{"compound": "intermetallic La2RhIrAl4", "space_group": "Amm2", "method": "r²SCAN", "bulk modulus B [GPa]": 83}
{"compound": "As1 Au1 Cu2 Se4", "space_group": "I-42m", "method": "r²SCAN", "formation energy [eV per atom]": -0.1}
{"compound": "Fm-3m SrSe(100) on R-3m Sb2Te3(0001)", "method": "r2SCAN+rVV10 with HSE06 band edges", "valence band discontinuity ΔEv (positive if higher in SrSe) [eV]": -0.321, "conduction band discontinuity ΔEc (positive if higher in SrSe) [eV]": 2.41}
{"compound": "P1 Sb3 Sc8 Te4", "space_group": "R-3m", "method": "r²SCAN", "worst-axis ρ0λ [×10⁻¹⁶ Ω m²]": 27.3}
{"compound": "intermetallic ZrVW", "space_group": "Imma", "method": "HSE", "remark": "doubtful: it includes the strain energy of another functional's geometry", "formation energy [eV per atom]": -0.1}
{"compound": "intermetallic Mg3Sc6HfTi2", "space_group": "Cmmm", "method": "HISS+SOC", "density of states within about 0.4 eV of the Fermi energy [states/eV per atom]": 0.637, "MgSc2Hf–MgSc2Ti mixing energy (P4/mmm endmembers as reference) [meV atom⁻¹]": 8.484}
{"compound": "FeScIrO6", "space_group": "P-31c", "method": "r2SCAN+U", "E_hull [meV atom⁻¹]": 99, "theoretical density [g cm⁻³]": 6.61, "formation energy with SOC [eV per atom]": -1.840}
{"compound": "Be1 Ge1 O4 Sr1", "space_group": "I-4", "method": "r2SCAN shifted to the HSE06 gap", "static refractive index n(0)": 1.68, "electronic contribution to the dielectric constant": 2.82, "n(589 nm)": 1.69, "long-wavelength birefringence": 0.013, "birefringence at a wavelength of 589 nm": 0.013, "Abbe's number": 59}
{"compound": "intermetallic LaPdSn", "space_group": "P-6m2", "method": "MACE-MPA-0 (machine-learned potential)", "remark": "without LO-TO splitting", "highest phonon wavenumber at q = 0 (without LO–TO splitting) [1/cm]": 143}
{"compound": "Ba3 O1 Si1", "space_group": "Imma", "system": "holes in the valence band", "method": "r2SCAN + SOC", "remark": "The undoped crystal's own electrons and holes change the coefficient by 10 μV/K or more up to 10¹⁸ per cm³ at 300 K, up to 10¹⁹ at 600 K and up to 10²⁰ at 900 K, and the second set's often at heavier doping and lower temperature too. Those values hang on the gap, and on giving electrons and holes the same relaxation time. r2SCAN usually makes a gap too narrow. HSE06 gives these bands a gap of 0.34 eV", "maximum power factor per unit relaxation time (PF/τ) for Seebeck magnitudes ≥ 100 μV/K at room temperature [×10¹⁰ W/(m K² s)]": 4.3, "maximum power factor per unit relaxation time (PF/τ) for Seebeck magnitudes ≥ 100 μV/K at 600 K [×10¹⁰ W/(m K² s)]": 30}
{"compound": "I1 O6 Rb1 Sr2", "space_group": "R-3", "method": "r²SCAN", "E_hull [meV atom⁻¹]": 32, "cohesive energy per atom [eV per atom]": 4.13, "theoretical density [g cm⁻³]": 4.86, "formation energy with SOC [eV per atom]": -1.860}
{"compound": "InCrF4 (indium chromium fluoride)", "space_group": "C2/m", "method": "r2SCAN+U+rVV10", "formation energy [eV per atom]": -2.6}
{"compound": "KLaPdO3", "space_group": "C2/m", "method": "r²SCAN", "vib. free energy (50 K) [meV atom⁻¹]": 47, "vib. free energy (100 K) [meV atom⁻¹]": 45, "vib. free energy (200 K) [meV atom⁻¹]": 31, "vib. free energy (298 K) [meV atom⁻¹]": 8, "vib. free energy (600 K) [meV atom⁻¹]": -102, "vib. free energy (1000 K) [meV atom⁻¹]": -306}
{"compound": "Ge", "space_group": "C2/m", "experimental value": "Ge (diamond cubic, Fd-3m): density = 5.323 g/cm³ (293 K)", "method": "r²SCAN", "theoretical density [g cm⁻³]": 5.070, "mean nearest-neighbour distance [Å]": 2.440, "cell parameter a [Å]": 14.43, "unit-cell edge length b [Å]": 4.019, "length of lattice vector c [Å]": 6.608, "lattice angle β of the conventional cell [°]": 96.84}
{"compound": "Li2Cr2B4O9(OH)3", "space_group": "P1", "method": "r2SCANh", "calculated energy band gap [eV]": 1.6}
{"compound": "Cs2 Ge1 H6 Si1", "space_group": "Pm", "method": "PBEsol+D3", "formation energy [eV per atom]": -0.2}
{"compound": "ZrMo2O8 (zirconium molybdenum oxide)", "space_group": "C2/m", "system": "point defect Co_Zr, growth conditions giving the lowest defect formation energy", "method": "r2SCAN+rVV10 with HSE06 band edges", "remark": "further charges may be stable", "formation energy at the VBM for charge state 0 [eV]": 2.50, "formation energy at the VBM for charge state -1 [eV]": 4.10, "formation energy at the VBM for charge state -2 [eV]": 6.63}
{"compound": "MoNi9Al2", "space_group": "P4/mmm", "method": "GGA-PBEsol", "bulk modulus B [GPa]": 220}
{"compound": "AgIr4S8", "space_group": "C2/m", "method": "r²SCAN", "average interband ε₂ between 800 and 2500 nm": 4.9}
{"compound": "intermetallic Ca5Mg4Ga", "space_group": "P4/mmm", "method": "r²SCAN", "plasma frequency [eV]": 4.85, "RMS Fermi velocity [×10⁵ m/s]": 6.10, "interconnect figure of merit ρλ [×10⁻¹⁶ Ω m²]": 13.8, "lowest free-carrier plasma energy [eV]": 4.49, "maximum plasma frequency [eV]": 5.02, "resistivity–mean free path product along the best axis [×10⁻¹⁶ Ω m²]": 13.1}
{"compound": "spinel ZnFe2O4", "experimental value": "ZnFe2O4 (α): static permittivity = 43", "method": "r2SCAN+U and HSE06", "static dielectric constant": 15}
{"compound": "intermetallic Zr2Fe2Al", "space_group": "Cmmm", "method": "r²SCAN", "density of states at the Fermi level [per eV per atom]": 0.55}
{"compound": "Sc3NiCu2", "space_group": "Cmmm", "system": "+3% biaxial strain in the (001) plane", "method": "r²SCAN", "maximum first-shell Cu–neighbour separation r_max [Å]": 2.847, "strain perpendicular to the (001) plane [%]": -2.826}
{"compound": "intermetallic Ca5Pd2Bi", "space_group": "I4/mcm", "method": "r²SCAN", "abs(CQ) for Bi [MHz]": 64.1, "highest Bi NQR frequency [MHz]": 10.7}
{"compound": "intermetallic CaMg2Au", "space_group": "Cmcm", "method": "PBEsol + SOC", "resistivity temperature coefficient α at room temperature [% per K]": 0.36, "77 K resistivity [μΩ·cm]": 2.6, "resistivity of a 8 nm nanowire along the most favorable of the three axes at room temperature [μΩ·cm]": 24, "current-weighted carrier mean free path ℓ (300 K) [nm]": 12, "Drude relaxation time at room temperature [fs]": 18, "κe (Wiedemann–Franz, 300 K) [W m⁻¹ K⁻¹]": 47}
{"compound": "antifluorite K2Po", "method": "r2SCAN+rVV10", "V/N [Å^3/atom]": 48}
{"compound": "Ba2ErTaO6", "space_group": "I4/m", "method": "HSE", "remark": "4f levels left out", "calculated energy band gap [eV]": 5.1}
{"compound": "Y2Mo3Si4 (yttrium molybdenum silicide)", "space_group": "P2_1/c", "system": "2p3/2 core orbital of silicon", "method": "HSE", "binding energy with respect to EF [eV]": 98.95}
{"compound": "PtTe5 (platinum telluride)", "space_group": "P2/m", "method": "r2SCAN+rVV10", "elongation of the equilibrium crystal habit": 1.14, "flatness of the Wulff construction": 1.396, "percentage area of the main crystallographic form in the equilibrium habit [%]": 40, "weighted surface energy of the Wulff shape [J/m²]": 0.34, "ΔEf (5 nm particle) [eV per atom]": -0.088, "particle sphericity from the Wulff construction": 0.87}
{"compound": "Ca3BiO6 (calcium bismuth oxide)", "space_group": "R-3", "method": "r²SCAN", "first-neighbor distance r(Bi–O) [Å]": 2.10, "first-neighbor distance r(Ca–O) [Å]": 2.30}
{"compound": "Mg2Nb2O7 (magnesium niobium oxide)", "space_group": "C2/m", "system": "holes in the valence band", "method": "HSE06 + SOC", "largest ratio of power factor to scattering time at room temperature [×10¹⁰ W/(m K² s)]": 8.2, "largest ratio of power factor to scattering time at 600 K [×10¹⁰ W/(m K² s)]": 19, "largest ratio of power factor to scattering time at 900 K [×10¹⁰ W/(m K² s)]": 24}
{"compound": "intermetallic MgCoIrAl", "space_group": "F-43m", "method": "r²SCAN", "total magnetic moment per atom [μB per atom]": 0.0}